First-principles data

compound, symmetry, case, method, remark, result
rutile titania, "P4₂/mnm, No. 136", nearest-neighbor Al(Ti)–v(O) pair, r2SCAN, sensitive to the host's soft mode, "E_rel (lowest found at r = 3.49 Å, q = +1, zero at the nearest pair) 0.18 eV; E_rel (lowest found at r = 3.56 Å, q = +1, zero at the nearest pair) 0.19 eV; E_rel (lowest found at r = 4.08 Å, q = +1, zero at the nearest pair) 0.26 eV; E_rel (lowest found at r = 4.52 Å, q = +1, zero at the nearest pair) 0.18 eV; E_rel (lowest found at r = 4.57 Å, q = +1, zero at the nearest pair) 0.20 eV"
Sc₂Se₂Te, "Fddd, No. 70", "light: lamp, lifetime: 1, gap: HSE06, bands: semilocal", "a photovoltaic cell's simulation (drift-diffusion, with HSE06's gap and AMSET on r2SCAN's bands)", -, PV cell efficiency (lamp illumination) 0 %